Computed values

Compound; Symmetry; Theory; States at Fermi level with spin-orbit coupling [per eV per atom]; Cohesive energy with spin-orbit coupling [eV/atom]
Hf6VZn5; Cmmm; r2SCAN; 0.49; 4.21